DFT results

LiMnInCl6 [P42nm] by r2SCAN+U -> electron density of states mass 0.73 m_e, effective density of conduction states at 300 K 1.6e+19 per cm³, distance to the next conduction band of its spin 0.11 eV, hole mass 16 m_e, hole density of states mass 14 m_e, effective density of valence states at 300 K 1.3e+21 per cm³
BaBiIO6 [P312, #149] by r2SCAN -> electron density of states mass 4.0 m_e, effective density of conduction states at 300 K 2e+20 per cm³, distance to the next conduction band 0.32 eV, hole mass 4.2 m_e, hole density of states mass 5.4 m_e, effective density of valence states at 300 K 3.1e+20 per cm³
Sr4BiAsI2 [P2/m, #10] by r2SCAN+rVV10 -> electron density of states mass 0.84 m_e, effective density of conduction states at 300 K 1.9e+19 per cm³, distance to the next conduction band 0.00 eV, hole mass 0.85 m_e, hole density of states mass 1.7 m_e, effective density of valence states at 300 K 5.5e+19 per cm³
Ba2SrUO6 [P2_1/c, #14] by r2SCAN -> electron density of states mass 34 m_e, effective density of conduction states at 300 K 5e+21 per cm³, distance to the next conduction band 0.00 eV, hole mass 3.4 m_e, hole density of states mass 7.5 m_e, effective density of valence states at 300 K 5.1e+20 per cm³
Tl5AsBr8 [F-43m] by r2SCAN+rVV10 -> electron density of states mass 6.6 m_e, effective density of conduction states at 300 K 4.3e+20 per cm³, distance to the next conduction band 0.03 eV, hole mass 1.3 m_e, hole density of states mass 1.2 m_e, effective density of valence states at 300 K 3.3e+19 per cm³
BaAg2ZrS4 [I222, #23] by r2SCAN+rVV10 -> electron density of states mass 1.3 m_e, effective density of conduction states at 300 K 3.5e+19 per cm³, distance to the next conduction band 0.26 eV, hole mass 0.43 m_e, hole density of states mass 0.43 m_e, effective density of valence states at 300 K 7.2e+18 per cm³
AgP2O6 [Cmcm, #63] by r2SCAN -> electron density of states mass 14 m_e, effective density of conduction states at 300 K 1.3e+21 per cm³, distance to the next conduction band of its spin 0.00 eV, hole mass 2.0 m_e, hole density of states mass 13 m_e, effective density of valence states at 300 K 1.1e+21 per cm³
AlMo4Te4Se4 [F-43m, #216] by r2SCAN -> electron density of states mass 5.3 m_e, effective density of conduction states at 300 K 3.1e+20 per cm³, distance to the next conduction band of its spin 0.84 eV, distance to the conduction bottom of the other spin 0.82 eV, hole mass 5.6 m_e, hole density of states mass 6.0 m_e
Na2CoV2O4F6·2H2O [P2_1/c, #14] by r2SCAN+U -> electron density of states mass 4.9 m_e, effective density of conduction states at 300 K 2.8e+20 per cm³, distance to the next conduction band of its spin 0.00 eV, distance to the conduction bottom of the other spin 0.02 eV, hole mass 8.4 m_e, hole density of states mass 8.5 m_e
Ba2SnS5 [P2_1/c, #14] by r2SCAN+rVV10 -> electron density of states mass 2.5 m_e, effective density of conduction states at 300 K 9.7e+19 per cm³, distance to the next conduction band 0.00 eV, hole mass 6.1 m_e, hole density of states mass 6.3 m_e, effective density of valence states at 300 K 4e+20 per cm³
Ce2InBr8 [C2/m] by r2SCAN+U -> electron density of states mass 2.7 m_e, effective density of conduction states at 300 K 1.1e+20 per cm³, distance to the next conduction band of its spin 0.58 eV, hole mass 2.4 m_e, hole density of states mass 3.0 m_e, effective density of valence states at 300 K 1.3e+20 per cm³
LiMg2ScS4 [P2/m, #10] by r2SCAN -> electron density of states mass 1.1 m_e, effective density of conduction states at 300 K 2.9e+19 per cm³, distance to the next conduction band 1.34 eV, hole mass 0.97 m_e, hole density of states mass 1.5 m_e, effective density of valence states at 300 K 4.7e+19 per cm³
BaMnS2 [Pnma, #62] by r2SCAN+rVV10 -> electron density of states mass 0.76 m_e, effective density of conduction states at 300 K 1.7e+19 per cm³, distance to the next conduction band of its spin 0.29 eV, hole mass 2.2 m_e, hole density of states mass 3.8 m_e, effective density of valence states at 300 K 1.9e+20 per cm³
C22H24N4O4Zn [P-1] by r2SCAN+rVV10 -> electron density of states mass 8.2 m_e, effective density of conduction states at 300 K 5.9e+20 per cm³, distance to the next conduction band 0.94 eV, hole mass 7.1 m_e, hole density of states mass 6.7 m_e, effective density of valence states at 300 K 4.4e+20 per cm³
Y3ScO6 [R-3, #148] by r2SCAN -> electron density of states mass 0.62 m_e, effective density of conduction states at 300 K 1.2e+19 per cm³, distance to the next conduction band 0.12 eV, hole mass 5.8 m_e, hole density of states mass 11 m_e, effective density of valence states at 300 K 9.5e+20 per cm³
Li4RuIrO6 [C2, #5] by r2SCAN -> electron density of states mass 7.6 m_e, effective density of conduction states at 300 K 5.3e+20 per cm³, distance to the next conduction band of its spin 0.20 eV, hole mass 3.7 m_e, hole density of states mass 8.2 m_e, effective density of valence states at 300 K 5.9e+20 per cm³
Ba2Fe7O18 [P-1, #2] by r2SCAN+U -> electron density of states mass 2.7 m_e, effective density of conduction states at 300 K 1.1e+20 per cm³, distance to the next conduction band of its spin 0.05 eV, hole mass 1.4 m_e, hole density of states mass 2.1 m_e, effective density of valence states at 300 K 7.4e+19 per cm³
Ba2PrPaO6 [P2_1/c, #14] by r2SCAN -> electron density of states mass 14 m_e, effective density of conduction states at 300 K 1.3e+21 per cm³, distance to the next conduction band 0.00 eV, hole mass 1.9 m_e, hole density of states mass 4.7 m_e, effective density of valence states at 300 K 2.5e+20 per cm³
AgSbH2F8 [P-1] by r2SCAN+rVV10 -> electron density of states mass 0.66 m_e, effective density of conduction states at 300 K 1.3e+19 per cm³, distance to the next conduction band 2.44 eV, hole density of states mass 32 m_e, effective density of valence states at 300 K 4.6e+21 per cm³, distance to the next valence band 0.21 eV
CaB2C2 [I4/mcm] by r2SCAN -> electron density of states mass 1.1 m_e, effective density of conduction states at 300 K 2.7e+19 per cm³, distance to the next conduction band 2.81 eV, hole mass 0.54 m_e, hole density of states mass 1.7 m_e, effective density of valence states at 300 K 5.7e+19 per cm³
FeTaO4 [Pnc2, #30] by r2SCAN+U -> electron density of states mass 18 m_e, effective density of conduction states at 300 K 1.8e+21 per cm³, distance to the next conduction band of its spin 0.00 eV, hole mass 2.0 m_e, hole density of states mass 3.5 m_e, effective density of valence states at 300 K 1.6e+20 per cm³
BaHfSi3O9 [P-6c2, #188] by r2SCAN -> electron density of states mass 0.66 m_e, effective density of conduction states at 300 K 1.3e+19 per cm³, distance to the next conduction band 0.66 eV, hole mass 3.1 m_e, hole density of states mass 7.3 m_e, effective density of valence states at 300 K 4.9e+20 per cm³
alpha-CuAlCl4 by r2SCAN -> electron density of states mass 0.42 m_e, effective density of conduction states at 300 K 6.8e+18 per cm³, distance to the next conduction band 1.32 eV, hole mass 11 m_e, hole density of states mass 7.2 m_e, effective density of valence states at 300 K 4.9e+20 per cm³
Mo3Se2S4 [P3m1, #156] by r2SCAN+rVV10 -> electron density of states mass 2.1 m_e, effective density of conduction states at 300 K 7.7e+19 per cm³, distance to the next conduction band 0.01 eV, hole mass 1.0 m_e, hole density of states mass 1.1 m_e, effective density of valence states at 300 K 2.8e+19 per cm³